At the DFT (r2SCAN) level, monoclinic SrTeF6 (C2/m, no. 12) shows a volume of the unit cell of 361.1 Å³ and a number of formula units Z of 2.